Simulation summary

Q: What does DFT-r2SCAN give for Sc5ZrNi4 (P4/mmm)?
A: The conventional cell volume (10 atoms) is 172.1 Å³.

Task: estimate the DFT-PBEsol result for TlSe-type TlS.
Answer: conventional cell volume 405.0 Å³ and number of formula units Z 8

Task: estimate the DFT-r2SCAN result for rhombohedral TiVB2C (R3m, No. 160).
Answer: conventional cell volume (hexagonal axes) 260.4 Å³ and number of formula units Z 6

Task: estimate the r2SCANh result for orthorhombic KLiHfO3 (Cmcm, No. 63).
Answer: conventional cell volume 337.9 Å³ and number of formula units Z 4

Q: What does DFT-HSE06 give for tetragonal PrAuAl3 (I4mm, No. 107)?
A: The conventional cell volume is 203.4 Å³, the number of atoms in the cell is 10 and the volume per atom is 20.34 Å³.

Task: estimate the DFT-HSE06 result for ScZrFeGe2 (C2/m).
Answer: conventional cell volume 334.4 Å³ and number of atoms in the cell 20

Q: What does DFT-r2SCAN give for orthorhombic Hf2SnGeO8 (Immm, No. 71)?
A: The conventional cell volume (24 atoms) is 279.2 Å³.

Q: What does DFT-PBEsol give for rhombohedral CaSiGe (R3m, No. 160)?
A: The conventional cell volume (hexagonal axes) is 204.7 Å³ and the number of formula units Z is 3.

Q: What does vdW-DF3-opt1 give for rhombohedral Na3MoO3F3 (R3, No. 146)?
A: The conventional cell volume (hexagonal axes, 30 atoms) is 390.7 Å³ and the volume per atom is 13.02 Å³.

Q: What does PET-MAD-S 1.6 (machine-learned potential) give for 15R-ZnS (R3m, No. 160)?
A: The conventional cell volume (hexagonal axes) is 587.9 Å³ and the number of atoms in the cell is 30.

Task: estimate the BEEF-vdW result for hexagonal Pd6Ga2P (P-62m, No. 189).
Answer: conventional cell volume (9 atoms) 137.2 Å³

Q: What does rev-vdW-DF2 give for orthorhombic AgBi3 (Imm2, No. 44)?
A: The conventional cell volume is 231.8 Å³, the number of formula units Z is 2 and the volume per atom is 28.98 Å³.

Q: What does DFT-HSE06 give for rhombohedral Y6MoO12 (R-3, No. 148)?
A: The conventional cell volume (hexagonal axes) is 762.2 Å³ and the number of atoms in the cell is 57.

Q: What does vdW-DF-C09 give for orthorhombic ScAl2N3 (Imm2, No. 44)?
A: The conventional cell volume is 141.5 Å³ and the number of atoms in the cell is 12.

Q: What does DFT-r2SCAN give for tetragonal Ca2ZnNSb (P4/mmm, No. 123)?
A: The conventional cell volume (Z = 1) is 100.2 Å³ and the volume per atom is 20.04 Å³.

Q: What does DFT-r2SCAN give for monoclinic LaN2 (C2/c, No. 15)?
A: The conventional cell volume is 175.8 Å³ and the number of formula units Z is 4.